Simulation summary

linear response in r2SCAN gives rhombohedral cobalt beryllium silicide (Co3BeSi4) (space group R-3m, rhombohedral) an electron-phonon coupling constant λ (r2SCAN) of 0.39.